rhombohedral yttrium monocarbide (YC) (#166), lattice fixed to that of YB
functional: DFT (PBEsol)
resistivity times mean free path, ρλ (in the basal plane): 8.651 10⁻¹⁶ Ω m²
resistivity times mean free path, ρλ (along c): 80.12 10⁻¹⁶ Ω m²

SrCu2GeSe4 (Ama2)
functional: DD-r2SCANH with spin-orbit coupling
calculated band gap: 1.68 eV

tetragonal SnMoO<sub>4</sub> (#109), T/K = 300
functional: DFT (r2SCAN)
median free path (heat carriers): 84 nm
median speed (heat carriers): 3.8 km/s
median lifetime (heat carriers): 21 ps

tetragonal Ti<sub>3</sub>Pd<sub>5</sub> (#123)
functional: DFT (PBEsol)
lowest optical phonon at the zone centre (negative if imaginary): 65.97 cm⁻¹

monoclinic Ba<sub>8</sub>AlSn<sub>2</sub> (#12)
functional: DFT (r2SCAN)
volume: 46.5 Å³/atom

monoclinic Sc<sub>4</sub>Sb<sub>2</sub>TeSe (#10)
functional: DFT (r2SCAN)
interband ε2 (3 eV): 10
interband ε2 (5 eV): 8.0

tetragonal Rb<sub>2</sub>MgNiF<sub>6</sub> (#123)
functional: r2SCAN+U
quadrupole coupling size (Mg): 0.126 MHz
highest NQR line (Mg): 0.038 MHz
field gradient Vzz (Ni): 0.066 ×10²¹ V/m²
field gradient's asymmetry (Ni): 0.00
quadrupole coupling size (Ni): 0.259 MHz
highest NQR line (Ni): 0.130 MHz

monoclinic Mn<sub>2</sub>Fe<sub>3</sub>Ga<sub>3</sub> (#8), double counting: fixed, bands: pbesol, kelvin: 600
functional: PBEsol+DMFT at 600 K with a fixed double counting, paramagnetic
paramagnet's gap by DMFT: 0.0 eV
paramagnet's largest lasting local moment along one axis by DMFT: 3.12 μB
largest instantaneous local moment along one axis by DMFT: 3.39 μB

tetragonal AcSF (#129), vacancy on the Ac sublattice (V<sub>Ac</sub>), optimal growth conditions for forming the defect
functional: r2SCAN with HSE06 band edges
remark: further charges may be stable
formation energy with Fermi level at valence band top (charge +1): 1.55 eV
formation energy with Fermi level at valence band top (charge 0): 3.38 eV
formation energy with Fermi level at valence band top (charge -1): 4.18 eV
formation energy with Fermi level at valence band top (charge -2): 5.57 eV
formation energy with Fermi level at valence band top (charge -3): 7.00 eV

Hf2PtNiSi4 (Pm), -1.5% biaxial strain in the (001) plane
functional: AM05
volume: 14.3 Å³/atom

tetragonal Ni<sub>9</sub>AlGe<sub>2</sub> (#123)
functional: DFT (r2SCAN)
bulk modulus: 210 GPa

monoclinic C<sub>6</sub>HOF<sub>5</sub> (#14)
functional: r2SCAN+rVV10
mean electron effective mass: 0.64 m_e

rhombohedral Ba<sub>8</sub>RhAs<sub>3</sub>Cl<sub>4</sub> (#166)
functional: r2SCAN+rVV10 shifted to the HSE06 gap
calculated onset above band gap: 0.17 eV
onset of direct absorption at 10 per μm: 2.13 eV
direct absorption at 589 nm: 6.6 per μm
efficiency of an ideal solar cell 0.5 μm thick by direct absorption: 20.6 %

ErRh3Si2 (P6/mmm)
functional: DFT (r2SCAN)
reflectance (450 nm): 43 %
reflectance (550 nm): 67 %
reflectance (633 nm): 62 %
reflectance (650 nm): 62 %

monoclinic YBS<sub>3</sub> (#14), hole transport
functional: r2SCAN + spin-orbit coupling
Seebeck coefficient at 300 K (doping 1e+18 per cm³): 612 μV/K
Seebeck coefficient at 300 K (doping 1e+19 per cm³): 414 μV/K
Seebeck coefficient at 300 K (doping 1e+20 per cm³): 222 μV/K
Seebeck coefficient at 300 K (doping 1e+21 per cm³): 77 μV/K

orthorhombic ZrTiW (#74)
functional: DFT (r2SCAN)
absorption of a small sphere in water (400 to 700 nm): 10 μm²/μm³
absorption of a small sphere in water (700 to 1350 nm): 4.6 μm²/μm³

cubic BaBi<sub>3</sub> (#221)
functional: r2SCAN+rVV10
net magnetic moment: 0.00 μB/atom

hexagonal YPtSn (#189)
functional: DFT (r2SCAN)
mean Bader charge (Y): 1.75 e
mean Bader charge (Pt): -1.79 e
mean Bader charge (Sn): 0.04 e

Bi3SbSe3 (P21/m)
functional: r2SCAN+rVV10
remark: has imaginary modes
most imaginary phonon frequency: -20 cm-1
highest phonon frequency: 179 cm-1

cubic LiScIn<sub>2</sub>Cl<sub>6</sub> (#225)
functional: hybrid DFT (HSE06)
calculated least direct gap: 4.31 eV
calculated band gap with spin-orbit coupling: 4.18 eV

monoclinic RbCo<sub>4</sub>Te<sub>4</sub> (#12)
functional: DFT (r2SCAN)
density: 5.92 g/cm³
energy above competing phases: 118 meV/atom
cohesive energy: 3.39 eV/atom
states at Fermi level: 0.10 per eV per atom

(010)-oriented monoclinic Y<sub>5</sub>ZrN<sub>6</sub> surface (#12), terminated by Y<sub>2</sub>N<sub>2</sub> over YZrN<sub>2</sub>
functional: DFT (r2SCAN)
surface energy: 2.17 J/m2

tetragonal AlB<sub>2</sub>N<sub>3</sub> (#119), under an applied pressure of 12 GPa
functional: DFT (r2SCAN)
volume: 7.0 Å³/atom

cubic AgBi<sub>5</sub>S<sub>8</sub> (#216)
functional: r2SCAN shifted to the HSE06 gap + spin-orbit coupling
refractive index at long wavelengths: 3.33
electronic permittivity: 11.1
refractive index at 589 nm: 3.87
onset of direct absorption at 1 per μm: 1.64 eV
calculated onset above band gap: 0.12 eV
onset of direct absorption at 10 per μm: 1.81 eV